First-principles data

crystal; space group; theory; remark; result
N4Nb2TaZr; P4mm; PET-OMat-S (machine-learned potential); without LO-TO splitting; maximum zone-center phonon frequency (no LO-TO splitting) 572 1/cm
CuNiRu2; P3m1; DFT (PBEsol); -; ΔEf 0.1 eV per atom
RbK3O2; P-4m2; DFT (r2SCAN); -; "D_calc 2.88 g/cm3; energy relative to competing phases 9 meV/atom; cohesive energy 2.63 eV per atom"
Hg3Rb2Se4; Cm; G0W0 from r2SCAN (with r2SCAN's spin-orbit coupling added); -; "calculated direct bandgap Eg,dir (G0W0 with SOC) 1.68 eV; calculated Eg,dir − Eg (G0W0+SOC) 0.08 eV"